First-principles data

crystal, symmetry, functional, result
tetragonal MgCdZnO3, P4/nmm, DFT (r2SCAN), cell volume V 130.9 Å³; number of atoms in the cell 12; volume per atom 10.91 Å³
tetragonal Na2Fe2OS2, I4/mmm, WC, cell volume V (14 atoms) 222.3 Å³
CaAl2C2, P-3m1, DFT (r2SCAN), cell volume V (Z = 1) 64.89 Å³
monoclinic CoCu2Al3, C2/m, MACE-MPA-0 (machine-learned potential), cell volume V (Z = 4) 301.1 Å³
rhombohedral CsK2Au3Bi2, R-3m, AM05, cell volume V (hexagonal axes) 773.3 Å³; number of atoms in the cell 24
tetragonal PbGeP2, I-42d, HISS, cell volume V (16 atoms) 377.3 Å³; volume per atom 23.58 Å³
La2Pd2Si3Ge, Amm2, DFT (PBEsol), cell volume V 311.2 Å³; number of atoms in the cell 16
hexagonal Ni7Pb, P-6m2, DFT (PBEsol), cell volume V 94.67 Å³; number of atoms in the cell 8; volume per atom 11.83 Å³
CaScNi2P2, P-3m1, DFT (r2SCAN), cell volume V 97.08 Å³; number of formula units Z 1
tetragonal ordered Cd0.4Zn0.6S0.8Se0.2, I-4m2, r2SCAN+D4, cell volume V (20 atoms) 441.5 Å³
tetragonal CaPt2Au4, I4/mmm, r2SCAN-L, cell volume V (Z = 2) 266.7 Å³
HgXe35, P-6m2, rev-vdW-DF2, cell volume V (36 atoms) 2143 Å³
cubic TiPtZnIn, F-43m, DFT (r2SCAN), cell volume V (16 atoms) 263.8 Å³; volume per atom 16.49 Å³
La4CSe3, P2/c, DFT (r2SCAN), cell volume V (Z = 2) 430.0 Å³
orthorhombic Pb3SeO6, Cmcm, rVV10, cell volume V 781.7 Å³; number of atoms in the cell 40
monoclinic ordered YTa0.5Nb0.5Se4, C2, DFT (r2SCAN), cell volume V (24 atoms) 598.6 Å³